Calculated properties

* Cs6GaSb3 (space group P21/m): r2SCAN+rVV10 electron effective mass m* 0.46 m_0